Calculations on Al2B3P5 (Imm2, No. 44) with PET-OMAD-S (machine-learned potential) yield a lowest optical phonon frequency at Γ (imaginary shown as negative) of 109.5 cm^-1, an orientation-averaged linear thermal expansion coefficient αL(300 K) of 2.878 ×10⁻⁶ K⁻¹, a mean Gruneisen parameter ⟨γ⟩ (300 K) of 0.502, a molar heat capacity at constant pressure and 300 K of 177.3 J/(mol K) and a 298.15 K entropy of 154.5 J/(mol K).

With r2SCAN+rVV10, we obtain for Cu5SeS2 (I4/mmm, No. 139) a ΔE_hull of 139 meV atom⁻¹, a cohesive energy (E_coh) of 3.77 eV atom⁻¹, a N(EF) of 0.48 per eV per atom, a bare Sommerfeld coefficient of 8.96 mJ/(mol K²) and a crystal density of 6.18 g/cm³.

With PBEsol+DMFT, we obtain for Pd2ZrHf (Pmmm, No. 47) a Sommerfeld coefficient γ of 8.340 mJ/(mol K²).

With PBEsol+DMFT, we obtain for GaRh2Mo (I4/mmm, No. 139) a Sommerfeld coefficient γ of 11.344 mJ/(mol K²).

Calculations on PtBi with r2SCAN meta-GGA yield a volume change vs. the unreacted elements of -11.7 %, a formation enthalpy ΔHf of -53.6 kJ/mol, an energy relative to competing phases of -13.6 kJ/mol, a Young modulus of 88.8 GPa, a bulk modulus B of 119 GPa and an isotropic shear modulus G of 32 GPa.

Calculations on a (100) film of TaSiP (about 8 Å thick (on the ordered crystal's own axes), with V for the outermost Ta) with PBEsol+DMFT yield a Sommerfeld coefficient γ of 7.152 mJ/(mol K²).

Calculations on ZnCaS2 (Pmn21, No. 31) with r2SCAN+rVV10, harmonic, at constant volume yield a constant-volume heat capacity at 298 K (r2SCAN, harmonic approximation) of 91.6 J/(mol K).

With r2SCAN meta-GGA, we obtain for BaSrPd2 (Amm2) a ΔE_hull of 12 meV atom⁻¹, a cohesive energy (E_coh) of 3.59 eV atom⁻¹, a N(EF) of 0.14 per eV per atom, a bare Sommerfeld coefficient of 1.28 mJ/(mol K²) and a crystal density of 6.29 g/cm³.

With r2SCAN meta-GGA, we obtain for Sn3In6Ag (P21/m, No. 11) a cohesive energy (E_coh) of 2.65 eV atom⁻¹, a N(EF) of 0.40 per eV per atom, a bare Sommerfeld coefficient of 9.4 mJ/(mol K²), a crystal density of 7.24 g/cm³ and a formation energy with SOC of 0.050 eV atom⁻¹.

Calculations on Co6HfSi4 (P-6m2, No. 187) with r2SCAN meta-GGA yield a ΔE_hull of 9 meV atom⁻¹, a cohesive energy (E_coh) of 5.36 eV atom⁻¹, a N(EF) of 0.39 per eV per atom, a bare Sommerfeld coefficient of 10.1 mJ/(mol K²), a crystal density of 8.36 g/cm³ and a formation energy with SOC of -0.503 eV atom⁻¹.

Calculations on Al4Ta5 (P63/mcm, No. 193) with r2SCAN meta-GGA yield a ΔE_hull of 78 meV atom⁻¹, a cohesive energy (E_coh) of 6.26 eV atom⁻¹, a N(EF) of 0.33 per eV per atom, a bare Sommerfeld coefficient of 7.02 mJ/(mol K²), a crystal density of 11.21 g/cm³ and a formation energy with SOC of -0.252 eV atom⁻¹.

With PBEsol+DMFT, we obtain for TiNi martensite (+2.4% shear strain between [100] and [010]) a Sommerfeld coefficient γ of 2.842 mJ/(mol K²).

With r2SCAN+rVV10, we obtain for glassy Ge23S24Sb11Se42 (remark: a learned potential made the glass) a phonon entropy at room temperature of 4.56 k_B per atom and a zero-point energy per atom of 31.7 meV atom⁻¹.

Calculations on CuRh2Ni5 (I4/mmm, No. 139) with r2SCAN meta-GGA yield a ΔE_hull of 48 meV atom⁻¹, a cohesive energy (E_coh) of 4.71 eV atom⁻¹, a N(EF) of 0.84 per eV per atom, a bare Sommerfeld coefficient of 15.84 mJ/(mol K²) and a crystal density of 10.06 g/cm³.

Calculations on AcRhPO (P4/nmm) with r2SCAN meta-GGA yield a ΔE_hull of 0.0 meV atom⁻¹, a cohesive energy (E_coh) of 6.02 eV atom⁻¹, a N(EF) of 0.29 per eV per atom, a bare Sommerfeld coefficient of 2.76 mJ/(mol K²), a crystal density of 8.36 g/cm³ and a formation energy with SOC of -2.218 eV atom⁻¹.

With PET-OMAD-S (machine-learned potential), we obtain for Mg2STe (P3m1, No. 156) a lowest optical phonon frequency at Γ (imaginary shown as negative) of 54.36 cm^-1, an orientation-averaged linear thermal expansion coefficient αL(300 K) of 3.289 ×10⁻⁶ K⁻¹, a linear thermal expansivity normal to the c-axis at room temperature of 3.571 ×10⁻⁶ K⁻¹, a c-axis coefficient of thermal expansion (CTE) at room temperature of 2.726 ×10⁻⁶ K⁻¹, a mean Gruneisen parameter ⟨γ⟩ (300 K) of 0.302 and a molar heat capacity at constant pressure and 300 K of 91.88 J/(mol K).

Calculations on Ag3Al5 (C2/m) with r2SCAN meta-GGA yield a ΔE_hull of 36 meV atom⁻¹, a cohesive energy (E_coh) of 3.32 eV atom⁻¹, a N(EF) of 0.31 per eV per atom, a bare Sommerfeld coefficient of 5.84 mJ/(mol K²) and a crystal density of 5.80 g/cm³.

Calculations on MoIr2O7 (P21/c, No. 14) with PET-MAD, harmonic, at constant volume, on a structure that the potential relaxed and DFT didn't yield a harmonic phonon heat capacity at 298 K calculated with a machine-learned potential of 180 J/(mol K).

With PBEsol+DMFT, we obtain for NbW (Cmmm) a Sommerfeld coefficient γ of 2.890 mJ/(mol K²).

With PBEsol+DMFT, we obtain for VAg2BaSeS3 (P1, No. 1) a Sommerfeld coefficient γ of 43.120 mJ/(mol K²).

Calculations on orthorhombic CoSe2 with DFT (PBEsol) yield a lowest optical phonon frequency at Γ (imaginary shown as negative) of 120.4 cm^-1, an orientation-averaged linear thermal expansion coefficient αL(300 K) of 9.123 ×10⁻⁶ K⁻¹, a mean Gruneisen parameter ⟨γ⟩ (300 K) of 1.457, a molar heat capacity at constant pressure and 300 K of 72.27 J/(mol K) and a 298.15 K entropy of 91.71 J/(mol K). Experimentally, CoSe2 (phase not stated) has a heat capacity of 75.6 J/(mol K) (298 K) and a standard entropy of 97.2 J/(mol K) (298.15 K, third law heat capacity).

Calculations on CoFeTa4 (I422, No. 97) with r2SCAN meta-GGA yield a ΔE_hull of 46 meV atom⁻¹, a cohesive energy (E_coh) of 6.95 eV atom⁻¹, a N(EF) of 0.68 per eV per atom, a bare Sommerfeld coefficient of 9.54 mJ/(mol K²), a crystal density of 14.9 g/cm³ and a formation energy with SOC of -0.091 eV atom⁻¹.

With r2SCAN meta-GGA, we obtain for CoY3 (Pnma, No. 62) a ΔE_hull of 28 meV atom⁻¹, a cohesive energy (E_coh) of 4.30 eV atom⁻¹, a N(EF) of 0.98 per eV per atom, a bare Sommerfeld coefficient of 9.24 mJ/(mol K²) and a crystal density of 5.12 g/cm³.

With r2SCAN meta-GGA, we obtain for DyTaO4 (P2/c) a vibrational entropy at 50 K of 8.4 J/(mol K), a vibrational entropy at 100 K of 31.2 J/(mol K), a vibrational entropy at 200 K of 79.2 J/(mol K), a vibrational entropy at 298 K of 120.0 J/(mol K), a vibrational entropy at 600 K of 209.4 J/(mol K) and a vibrational entropy at 1000 K of 282.0 J/(mol K).